Zn(OH)2 (P212121), neutral Zn vacancy, Zn-rich by r2SCAN => defect formation energy 5.8 eV